Compound  Space group  Method  Volume [Å3/atom]
ScTiN2  P4/mmm, tetragonal  DFT (r2SCAN)  10.3